According to r2SCAN+rVV10, amorphous Hf82Mg10La8 oxide (remark: a learned potential made the glass) has a vibrational entropy at 300 K of 2.47 k_B per atom and a zero-point energy of 66.6 meV/atom. According to r2SCAN+rVV10, a-Si0.649B0.351:H (6 at.% H, 2.066 g/cc) (remark: a learned potential made the glass) has a vibrational entropy at 300 K of 1.95 k_B per atom and a zero-point energy of 84.6 meV/atom. According to r2SCAN+rVV10, amorphous aluminum tantalum titanium silicon oxide (Al0.52Ta0.18Ti0.17Si0.13O1.83) (remark: a learned potential made the glass) has a vibrational entropy at 300 K of 1.84 k_B per atom and a zero-point energy of 86.3 meV/atom. According to r2SCAN+rVV10, a-C:H (50 at.% H, 1.605 g/cc) (remark: a learned potential made the glass) has a vibrational entropy at 300 K of 0.692 k_B per atom and a zero-point energy of 237 meV/atom.